Within DFT (r2SCAN), the (010) facet of orthorhombic FeCo3Pd3 in No. 44 (5.3 Å film) is found to have a work function of 4.42 eV. The (01-13) facet of trigonal NbCr2C2 in No. 164 was studied in DFT (r2SCAN), where its work function equals 4.01 eV. The (11-20) facet of hexagonal Sc3Ru3Ge2B in No. 189 (outermost layer Ru, subsurface 2 Sc) was studied in DFT (r2SCAN), where its work function equals 3.84 eV. The (100) facet of orthorhombic Pd5In2Ge in No. 55 (8.4 Å film) was studied in v2-sregTM, where its work function equals 4.52 eV. The (11-22) surface of ReB3 in P63/mmc was studied in DFT (r2SCAN), where its work function equals 5.23 eV. The (001) facet of tetragonal Nb5Ge3 (outermost layer NbGe2, subsurface 2 Nb) was studied in DFT (r2SCAN), where its work function equals 4.62 eV. The (11-20) surface of YScSe2 in R3m (5.7 Å film) was studied in DFT (LDA), where its work function equals 3.46 eV. The (111) facet of double perovskite La2MgRhO6 (outermost layer 4 O, subsurface O) was studied in DFT (r2SCAN), where its work function equals 5.13 eV. Within DFT (r2SCAN), the (001) facet of tetragonal LaRh2SnGe in No. 129 (outermost layer half a layer of La, subsurface Ge) is found to have a work function of 2.51 eV. Within DFT (r2SCAN), the (101) surface of Ti2VC2 in C2/m (ending in Ti2VC2 over Ti2VC2) is found to have a work function of 4.05 eV. Within DFT (r2SCAN), the (310) facet of tetragonal HfZr2Ni2 in No. 127 (no spin) is found to have a work function of 3.87 eV. Within DFT (r2SCAN), the (100) facet of orthorhombic FeCoSi in No. 62 is found to have a work function of 4.41 eV.